At the DFT (r2SCAN) level, a neutral Ta vacancy in LaTaO4 (Cmc21) (Ta-rich) shows a formation energy before relaxation of 19.89 eV and a variation of the total magnetic moment of 1 μB.

At the DFT (r2SCAN) level, HfS₂ (P2₁/m, #11) (600 K) shows a median mean free path (MFP) of heat-conducting phonons of 26 nm, a thermal-conductivity-weighted median phonon group velocity of 2.4 km/s and a median phonon lifetime (heat-carrying modes) of 10 ps.

At the r2SCAN+rVV10 level, SrCaAg2Bi2 (P-3m1) shows a real part of the dielectric function at 633 nm of 25 and an imaginary part of the dielectric constant at a wavelength of 633 nm of 17.

According to DFT-PBEsol, Ni₃MoGe₂Si₂ (Amm2, #38) has a volume of 12.8 Å3/atom.

According to DFT (r2SCAN), AuYOSe (P4/nmm, #129) has a mean Bader charge on yttrium atoms of 2.16 e, a mean Bader charge on gold atoms of 0.07 e, a mean Bader charge on oxygen atoms of -1.42 e and a mean Bader charge on selenium atoms of -0.82 e.

According to r2SCAN with HSE06 band edges, a H interstitial defect in TiSe₂O₆ (P2₁/c, #14) (under the most favorable growth conditions for the defect) has a formation energy with the Fermi level at midgap of 0.09 eV.

According to hybrid DFT (HSE06), CsZnTlH4 (I4mm) has a lowest zone-center optical phonon frequency (negative if imaginary) of -445.0 cm⁻¹.

According to HSEsol, InNaRb₂I₂Cl₂ (P2/m, #10) (remark: doubtful) has a hole effective mass mh* harmonically averaged over directions of 1.469 m_e.

At the rVV10 level, laitakarite (Bi₄Se₃) (uniaxial strain ∥ [11̄00]: -4.5%, transverse dimensions constant) shows a lowest zone-center optical phonon frequency (negative if imaginary) of 26.50 cm⁻¹.

According to DFT (r2SCAN), Zr6MoPd (I4/mmm) has a shear modulus μ of 42.1 GPa, a tensile modulus of 112 GPa, a negative ratio of transverse to axial strain of 0.33, a ρ of 7.49 g/cm³, a bulk modulus B of 111 GPa and an A^U of 0.17.

At the hybrid DFT (HSE06) level, ZnBa₂P₂ (Ibam, #72) shows a high-frequency dielectric constant ε∞ of 7.96, a RI of 2.82, a birefringence of 0.294, a normal-incidence reflectance below the band gap of 0.227 and an αel of 23.5 Å³ per formula unit.

According to DFT-PBEsol, Ga₂In₄Sb₃As₃ (P4̄m2, #115) has an enthalpy of formation of -0.12 eV atom⁻¹.